{"compound": "BPS4", "space_group": "I-4", "method": "PBEsol", "softest optical mode frequency at q = 0 (negative if unstable) [cm⁻¹]": 133.2, "average ε_∞": 6.615, "α_V/3 (300 K) [×10⁻⁶ K⁻¹]": 8.763, "Grüneisen parameter at 300 K": 0.570, "C_p at 300 K [J/(mol K)]": 117.54, "S(298.15 K) [J/(mol K)]": 124.44}